Formula	Space group	Case	experimental value	Method	Theoretical band gap [eV]
MgAuGe	F-43m	-	-	DFT (r2SCAN)	0.0
orthorhombic ordered AgTe<sub>0.5</sub>SeS<sub>0.5</sub>	Cmc2<sub>1</sub>, #36	-	-	hybrid DFT (HSE06)	1.9
CuAu-I ordered In<sub>0.5</sub>Ga<sub>0.5</sub>As	P-4m2, #115	-	In0.5Ga0.5As (alloy): band gap = 0.8 eV (polycrystal, 100 K, direct, n = 5e16 to 2.5e18 cm-3, photoconductivity)	GW (G0W0 from r2SCAN)	0.7
monoclinic BiZr<sub>2</sub>AsSe<sub>2</sub>	Cm, #8	-	-	AM05	0.0
monoclinic CuGe<sub>2</sub>	C2/m, #12	-	-	HSEsol	0.0
C4H5BrClN3	P-1	at 1 GPa	-	r2SCAN+D3(BJ)	2.5
orthorhombic Bi<sub>2</sub>RbCl<sub>7</sub>	Cmmm, #65	-	-	r2SCAN+rVV10	2.2
monoclinic HfTi<sub>2</sub>CrN<sub>4</sub>	Cm, #8	-	-	MS-B86bl	0.0